Computed values

| Crystal | Space group | System | Theory | Remark | Result |
|---|---|---|---|---|---|
| ZrSn2O6 | P42/mnm | - | r²SCAN | - | E_f -2.45 eV/atom |
| Al1 As1 Ga1 Li1 Te2 | Cmc2_1 | bands: hse06, direction: fastest, kelvin: 300, field: 100, length: 50 | ensemble Monte Carlo (on r2SCAN's valleys corrected by HSE06) | - | longitudinal electron mobility (∥ E, Monte Carlo) 1200 cm²/(V s) |
| hexagonal La2O3 | - | N_{O}-H_{i} | HSE06 | the host may rearrange around N_O–H_i(+2) | transition level ε(0/2+) measured from the VBM 1.56 eV; transition level ε(0/2+) measured down from the CBM 3.75 eV |
| Ag(C8H6ON4S)(PF6) | Cm | - | r2SCAN+rVV10 | - | conduction-band effective mass 2.80 m0 |